First-principles data

r2SCAN run on hexagonal Ca4Tm9O8H4F15 in P63mc finished: volume = 12.3 Å^3/atom
r2SCAN run on monoclinic NaAl(SO4)2 in C2/m finished: volume = 11.6 Å^3/atom